Computed values

Calculations on Pd12CuBi3 in No. 123 with DFT-r2SCAN yield a ΔE_hull of 10 meV atom⁻¹, an atomisation energy per atom of 3.95 eV atom⁻¹, a DOS(E_F) of 0.43 per eV per atom, a Sommerfeld parameter γ from the bare DOS at E_F of 16.3 mJ/(mol K²), a density of 12.4 g cm⁻³ and a formation energy with SOC of -0.156 eV atom⁻¹.
Calculations on Ba2NiIrZn6 in No. 166 with DFT-r2SCAN yield a ΔE_hull of 0.0 meV atom⁻¹, an atomisation energy per atom of 2.79 eV atom⁻¹, a DOS(E_F) of 0.24 per eV per atom, a Sommerfeld parameter γ from the bare DOS at E_F of 5.7 mJ/(mol K²), a density of 7.09 g cm⁻³ and a formation energy with SOC of -0.322 eV atom⁻¹.
With DFT-r2SCAN, we obtain for Y4GaS3 in No. 139 a ΔE_hull of 0.0 meV atom⁻¹, an atomisation energy per atom of 5.45 eV atom⁻¹, a DOS(E_F) of 0.23 per eV per atom, a Sommerfeld parameter γ from the bare DOS at E_F of 4.40 mJ/(mol K²) and a density of 4.84 g cm⁻³.
With DFT-r2SCAN, we obtain for La2Ir2Zn in No. 15 a ΔE_hull of 0.0 meV atom⁻¹, an atomisation energy per atom of 5.45 eV atom⁻¹, a DOS(E_F) of 0.38 per eV per atom, a Sommerfeld parameter γ from the bare DOS at E_F of 4.50 mJ/(mol K²), a density of 10.88 g cm⁻³ and a formation energy with SOC of -0.714 eV atom⁻¹.
Calculations on VFe4Al3 in No. 123 with DFT-r2SCAN yield a ΔE_hull of 73 meV atom⁻¹, an atomisation energy per atom of 4.45 eV atom⁻¹, a DOS(E_F) of 0.43 per eV per atom, a Sommerfeld parameter γ from the bare DOS at E_F of 8.00 mJ/(mol K²) and a density of 6.18 g cm⁻³.
With DFT-r2SCAN, we obtain for Sc2Ni2Ga in Immm a ΔE_hull of 0.0 meV atom⁻¹, an atomisation energy per atom of 4.66 eV atom⁻¹, a DOS(E_F) of 0.57 per eV per atom, a Sommerfeld parameter γ from the bare DOS at E_F of 6.75 mJ/(mol K²) and a density of 5.84 g cm⁻³.
With DFT-r2SCAN, we obtain for Cr2FeIr in No. 71 a ΔE_hull of 101 meV atom⁻¹, an atomisation energy per atom of 4.73 eV atom⁻¹, a DOS(E_F) of 0.74 per eV per atom, a Sommerfeld parameter γ from the bare DOS at E_F of 7.00 mJ/(mol K²), a density of 10.99 g cm⁻³ and a formation energy with SOC of -0.036 eV atom⁻¹.
With DFT-r2SCAN, we obtain for Er3Ni6Si2 in No. 229 a ΔE_hull of 0.0 meV atom⁻¹, a DOS(E_F) of 0.25 per eV per atom, a Sommerfeld parameter γ from the bare DOS at E_F of 6.6 mJ/(mol K²) and a density of 9.34 g cm⁻³.
With DFT-r2SCAN, we obtain for V3Ru in No. 63 a ΔE_hull of 0.0 meV atom⁻¹, an atomisation energy per atom of 5.42 eV atom⁻¹, a DOS(E_F) of 0.48 per eV per atom, a Sommerfeld parameter γ from the bare DOS at E_F of 4.48 mJ/(mol K²) and a density of 8.01 g cm⁻³.
Calculations on La8CoPt2 in No. 12 with DFT-r2SCAN yield a ΔE_hull of 50 meV atom⁻¹, an atomisation energy per atom of 4.80 eV atom⁻¹, a DOS(E_F) of 0.87 per eV per atom, a Sommerfeld parameter γ from the bare DOS at E_F of 22.7 mJ/(mol K²), a density of 7.34 g cm⁻³ and a formation energy with SOC of -0.473 eV atom⁻¹.
Calculations on Sc2TiZnO in P4/mmm with DFT-r2SCAN yield a ΔE_hull of 58 meV atom⁻¹, an atomisation energy per atom of 4.82 eV atom⁻¹, a DOS(E_F) of 0.51 per eV per atom, a Sommerfeld parameter γ from the bare DOS at E_F of 6.05 mJ/(mol K²) and a density of 4.69 g cm⁻³.
Calculations on CuAuAl in No. 107 with DFT-r2SCAN yield a ΔE_hull of 13 meV atom⁻¹, an atomisation energy per atom of 3.92 eV atom⁻¹, a DOS(E_F) of 0.25 per eV per atom, a Sommerfeld parameter γ from the bare DOS at E_F of 1.74 mJ/(mol K²), a density of 11.08 g cm⁻³ and a formation energy with SOC of -0.305 eV atom⁻¹.
With DFT-r2SCAN, we obtain for ZrZnAl4 in No. 65 a ΔE_hull of 96 meV atom⁻¹, an atomisation energy per atom of 3.84 eV atom⁻¹, a DOS(E_F) of 0.41 per eV per atom, a Sommerfeld parameter γ from the bare DOS at E_F of 5.88 mJ/(mol K²) and a density of 4.39 g cm⁻³.
Calculations on Ba8Ag in I4/mmm with DFT-r2SCAN yield a ΔE_hull of 67 meV atom⁻¹, an atomisation energy per atom of 2.12 eV atom⁻¹, a DOS(E_F) of 0.75 per eV per atom, a Sommerfeld parameter γ from the bare DOS at E_F of 15.84 mJ/(mol K²) and a density of 3.91 g cm⁻³.
With DFT-r2SCAN, we obtain for CeNiRuGe2 in No. 129 a ΔE_hull of 2 meV atom⁻¹, an atomisation energy per atom of 5.25 eV atom⁻¹, a DOS(E_F) of 0.62 per eV per atom, a Sommerfeld parameter γ from the bare DOS at E_F of 7.35 mJ/(mol K²) and a density of 8.62 g cm⁻³.
Calculations on Ti3Pd4Cu2 in No. 15 with DFT-r2SCAN yield a ΔE_hull of 54 meV atom⁻¹, an atomisation energy per atom of 4.72 eV atom⁻¹, a DOS(E_F) of 0.52 per eV per atom, a Sommerfeld parameter γ from the bare DOS at E_F of 11.07 mJ/(mol K²) and a density of 8.86 g cm⁻³.
With DFT-r2SCAN, we obtain for Sc4AgAl3 in No. 123 a ΔE_hull of 10 meV atom⁻¹, an atomisation energy per atom of 4.14 eV atom⁻¹, a DOS(E_F) of 0.71 per eV per atom, a Sommerfeld parameter γ from the bare DOS at E_F of 13.28 mJ/(mol K²) and a density of 3.93 g cm⁻³.
Calculations on La2Pd6AsP in No. 59 with DFT-r2SCAN yield a ΔE_hull of 77 meV atom⁻¹, an atomisation energy per atom of 4.76 eV atom⁻¹, a DOS(E_F) of 0.37 per eV per atom, a Sommerfeld parameter γ from the bare DOS at E_F of 8.7 mJ/(mol K²) and a density of 8.61 g cm⁻³.
Calculations on NbCuGe2 in No. 129 with DFT-r2SCAN yield a ΔE_hull of 0.0 meV atom⁻¹, an atomisation energy per atom of 4.80 eV atom⁻¹, a DOS(E_F) of 0.26 per eV per atom, a Sommerfeld parameter γ from the bare DOS at E_F of 2.44 mJ/(mol K²) and a density of 8.27 g cm⁻³.
With r²SCAN+rVV10, we obtain for CaAg4Br8 in R-3m a ΔE_hull of 58 meV atom⁻¹, an atomisation energy per atom of 2.82 eV atom⁻¹, a DOS(E_F) of 0.75 per eV per atom, a Sommerfeld parameter γ from the bare DOS at E_F of 22.9 mJ/(mol K²) and a density of 5.10 g cm⁻³.
With DFT-r2SCAN, we obtain for Ti8PdSi2Bi4 in No. 121 a ΔE_hull of 38 meV atom⁻¹, an atomisation energy per atom of 4.49 eV atom⁻¹, a DOS(E_F) of 0.74 per eV per atom, a Sommerfeld parameter γ from the bare DOS at E_F of 26.2 mJ/(mol K²), a density of 8.16 g cm⁻³ and a formation energy with SOC of -0.456 eV atom⁻¹.
Calculations on ZrRuP (zirconium ruthenium phosphide) in No. 62 with DFT-r2SCAN yield a ΔE_hull of 0.0 meV atom⁻¹, an atomisation energy per atom of 6.34 eV atom⁻¹, a DOS(E_F) of 0.60 per eV per atom, a Sommerfeld parameter γ from the bare DOS at E_F of 4.23 mJ/(mol K²) and a density of 8.10 g cm⁻³.
With DFT-r2SCAN, we obtain for Fe2Pt in No. 12 a ΔE_hull of 43 meV atom⁻¹, an atomisation energy per atom of 5.21 eV atom⁻¹, a DOS(E_F) of 0.61 per eV per atom, a Sommerfeld parameter γ from the bare DOS at E_F of 4.29 mJ/(mol K²), a density of 12.65 g cm⁻³ and a formation energy with SOC of -0.202 eV atom⁻¹.
Calculations on LaMg11Pd in No. 12 with DFT-r2SCAN yield a ΔE_hull of 14 meV atom⁻¹, an atomisation energy per atom of 2.25 eV atom⁻¹, a DOS(E_F) of 0.46 per eV per atom, a Sommerfeld parameter γ from the bare DOS at E_F of 14.2 mJ/(mol K²) and a density of 2.88 g cm⁻³.